rhombohedral Co₃Pd (No. 166); DFT-PBEsol; cell volume V (hexagonal axes): 139.4 Å³; number of atoms in the cell: 12
orthorhombic Ta₂Mo (No. 63); DFT-HSE06; cell volume V (Z = 4): 204.9 Å³; volume per atom: 17.08 Å³
orthorhombic In₄Al₄As₃PBi₄ (No. 44); DFT-PBEsol; cell volume V: 940.5 Å³; number of formula units Z: 2
rhombohedral Al₅N₃PAs (No. 160); DFT-r2SCAN; cell volume V (hexagonal axes): 426.4 Å³; number of formula units Z: 3; volume per atom: 14.21 Å³